First-principles data

[r2SCAN+rVV10] La₄O₄Se₃ (C2/m): unit-cell volume (Z = 2) = 457.4 Å³
[DFT (r2SCAN)] CoSc₂Ge₂ (P4/mbm): unit cell volume (Z = 2) = 170.3 Å³
[DFT (r2SCAN)] delta′-SrSiO₃: unit-cell volume = 546.0 Å³, number of atoms in the cell = 40, volume per atom = 13.65 Å³
[r2SCAN+D4] (C₂H₆O)₂(Cl₂) (C2/m): cell volume V (40 atoms) = 402.8 Å³